Calculated properties

| Formula | Symmetry | Functional | Result |
|---|---|---|---|
| cubic Pb | Fm-3m, No. 225 | DFT (PBE) | unit-cell volume (4 atoms) 127.1 Å³ |
| Au3B2 | Imma | PET-OMat-S (machine-learned potential) | unit-cell volume 290.7 Å³; number of atoms in the cell 20; volume per atom 14.53 Å³ |
| monoclinic Ba4H3N3Sr2 | C2/m, No. 12 | DFT (PBEsol) | unit-cell volume 500.0 Å³; number of formula units Z 2 |
| trigonal C4Si2VW | P3m1, No. 156 | HISS | unit-cell volume 87.58 Å³; number of atoms in the cell 8 |
| orthorhombic F5Mn2Tl | Cmmm, No. 65 | r²SCAN+U | unit-cell volume (Z = 2) 236.6 Å³ |
| beta-MnS | - | HSE06+D3 | unit-cell volume 168.8 Å³; number of atoms in the cell 8 |
| rhombohedral AlO3Y | R-3c, No. 167 | DFT (PBEsol) | unit-cell volume (hexagonal axes, Z = 6) 300.6 Å³; volume per atom 10.02 Å³ |
| tetragonal BiO8V2Y | I-4m2, No. 119 | AM05 | unit-cell volume (24 atoms) 331.8 Å³ |
| Ni5Sn | Cmmm | DFT (r2SCAN) | unit-cell volume 142.8 Å³; number of atoms in the cell 12 |
| orthorhombic F7FeNa2Pd | Imma, No. 74 | r²SCAN+U | unit-cell volume 594.9 Å³; number of atoms in the cell 44 |
| GaBP2 | Cmmm | PET-MAD-S 1.6 (machine-learned potential) | unit-cell volume (Z = 4) 264.4 Å³; volume per atom 16.52 Å³ |
| tetragonal ClHg | I4/mmm, No. 139 | r²SCAN+D4 | unit-cell volume 219.6 Å³; number of atoms in the cell 8 |
| orthorhombic C4Cu4Lu3Y | Amm2, No. 38 | SevenNet-l3i5 (machine-learned potential) | unit-cell volume (Z = 2) 371.8 Å³; volume per atom 15.49 Å³ |
| cubic Rh7W | Fm-3m, No. 225 | DFT (r2SCAN) | unit-cell volume 446.9 Å³; number of formula units Z 4 |
| zinc-blende GaSb | F-43m, No. 216 | DFT (PBEsol) | unit-cell volume (Z = 4) 228.8 Å³ |
| trigonal AlGaN3Sc | P3m1, No. 156 | DFT (PBEsol) | unit-cell volume 58.19 Å³; number of formula units Z 1; volume per atom 9.699 Å³ |